Calculated properties

CsCaPuF6 (Imma) / r2SCAN+U / electric field gradient (EFG) Vzz at cesium nuclei: -6.41 ×10²¹ V/m² / (Vxx − Vyy)/Vzz at the Cs site: 0.81 / absolute value of the nuclear quadrupole coupling constant of cesium: 0.531 MHz / highest zero-field quadrupole resonance frequency of the Cs nuclei: 0.106 MHz / electric field gradient (EFG) Vzz at calcium nuclei: -3.44 ×10²¹ V/m² / (Vxx − Vyy)/Vzz at the Ca site: 0.36
Ca2NiRhSn4 (#38) / DFT (r2SCAN) / electric field gradient (EFG) Vzz at nickel nuclei: 2.20 ×10²¹ V/m² / (Vxx − Vyy)/Vzz at the Ni site: 0.39 / absolute value of the nuclear quadrupole coupling constant of nickel: 8.63 MHz / highest zero-field quadrupole resonance frequency of the Ni nuclei: 4.42 MHz / electric field gradient (EFG) Vzz at rhodium nuclei: -3.92 ×10²¹ V/m² / (Vxx − Vyy)/Vzz at the Rh site: 0.87
CsMgPuSe3 (#63) / r2SCAN+rVV10 / electric field gradient (EFG) Vzz at cesium nuclei: 3.87 ×10²¹ V/m² / (Vxx − Vyy)/Vzz at the Cs site: 0.01 / absolute value of the nuclear quadrupole coupling constant of cesium: 0.321 MHz / highest zero-field quadrupole resonance frequency of the Cs nuclei: 0.069 MHz / electric field gradient (EFG) Vzz at magnesium nuclei: -1.29 ×10²¹ V/m² / (Vxx − Vyy)/Vzz at the Mg site: 0.34
KTl2HoCl6 (#148) / r2SCAN+rVV10 / electric field gradient (EFG) Vzz at potassium nuclei: 1.69 ×10²¹ V/m² / (Vxx − Vyy)/Vzz at the K site: 0.00 / absolute value of the nuclear quadrupole coupling constant of potassium: 2.47 MHz / highest zero-field quadrupole resonance frequency of the K nuclei: 1.23 MHz / electric field gradient (EFG) Vzz at thallium nuclei: 4.18 ×10²¹ V/m² / (Vxx − Vyy)/Vzz at the Tl site: 0.00
K2PdVSe4 (Fddd) / r2SCAN+rVV10 / electric field gradient (EFG) Vzz at potassium nuclei: 1.25 ×10²¹ V/m² / (Vxx − Vyy)/Vzz at the K site: 0.73 / absolute value of the nuclear quadrupole coupling constant of potassium: 1.82 MHz / highest zero-field quadrupole resonance frequency of the K nuclei: 0.988 MHz / electric field gradient (EFG) Vzz at vanadium nuclei: -2.52 ×10²¹ V/m² / (Vxx − Vyy)/Vzz at the V site: 0.35
ScPoI (#59) / r2SCAN+rVV10 / electric field gradient (EFG) Vzz at iodine nuclei: -18.6 ×10²¹ V/m² / (Vxx − Vyy)/Vzz at the I site: 0.18 / absolute value of the nuclear quadrupole coupling constant of iodine: 309 MHz / highest zero-field quadrupole resonance frequency of the I nuclei: 92.2 MHz
NbV2As3 (#26) / DFT (r2SCAN) / electric field gradient (EFG) Vzz at niobium nuclei: -2.92 ×10²¹ V/m² / (Vxx − Vyy)/Vzz at the Nb site: 0.88 / absolute value of the nuclear quadrupole coupling constant of niobium: 22.6 MHz / highest zero-field quadrupole resonance frequency of the Nb nuclei: 3.52 MHz
SrReCl6 (#148) / r2SCAN+rVV10 / electric field gradient (EFG) Vzz at strontium nuclei: 0.015 ×10²¹ V/m² / (Vxx − Vyy)/Vzz at the Sr site: 0.98 / absolute value of the nuclear quadrupole coupling constant of strontium: 0.113 MHz / highest zero-field quadrupole resonance frequency of the Sr nuclei: 0.017 MHz / electric field gradient (EFG) Vzz at rhenium nuclei: -0.54 ×10²¹ V/m² / (Vxx − Vyy)/Vzz at the Re site: 0.10
ZrFeAl2 (#11) / DFT (r2SCAN) / electric field gradient (EFG) Vzz at zirconium nuclei: -5.85 ×10²¹ V/m² / (Vxx − Vyy)/Vzz at the Zr site: 0.26 / absolute value of the nuclear quadrupole coupling constant of zirconium: 24.9 MHz / highest zero-field quadrupole resonance frequency of the Zr nuclei: 7.37 MHz / electric field gradient (EFG) Vzz at iron nuclei: 3.87 ×10²¹ V/m² / (Vxx − Vyy)/Vzz at the Fe site: 0.45
Ca2TiVO6 (#11) / r2SCAN+U / electric field gradient (EFG) Vzz at titanium nuclei: 2.66 ×10²¹ V/m² / (Vxx − Vyy)/Vzz at the Ti site: 0.44 / absolute value of the nuclear quadrupole coupling constant of titanium: 15.9 MHz / highest zero-field quadrupole resonance frequency of the Ti nuclei: 3.33 MHz / electric field gradient (EFG) Vzz at vanadium nuclei: 7.18 ×10²¹ V/m² / (Vxx − Vyy)/Vzz at the V site: 0.38
Ba12Ga3O4 (#204) / r2SCAN+rVV10 / electric field gradient (EFG) Vzz at barium nuclei: -14.8 ×10²¹ V/m² / (Vxx − Vyy)/Vzz at the Ba site: 0.51 / absolute value of the nuclear quadrupole coupling constant of barium: 84.7 MHz / highest zero-field quadrupole resonance frequency of the Ba nuclei: 44.2 MHz / electric field gradient (EFG) Vzz at gallium nuclei: -2.18 ×10²¹ V/m² / (Vxx − Vyy)/Vzz at the Ga site: 0.44
GdBi2O4Br (P4/mmm) / DFT (r2SCAN) / electric field gradient (EFG) Vzz at gadolinium nuclei: -6.37 ×10²¹ V/m² / (Vxx − Vyy)/Vzz at the Gd site: 0.00 / absolute value of the nuclear quadrupole coupling constant of gadolinium: 195 MHz / highest zero-field quadrupole resonance frequency of the Gd nuclei: 97.7 MHz / electric field gradient (EFG) Vzz at bismuth nuclei: -21.6 ×10²¹ V/m² / (Vxx − Vyy)/Vzz at the Bi site: 0.00